Within DFT (r2SCAN), hexagonal CaNi4Sn2Sr (space group P-6m2) is found to have a C11 of 175 GPa, a C12 of 80.1 GPa, a C13 of 19.1 GPa, a C33 of 90.6 GPa and a C44 of 16.6 GPa.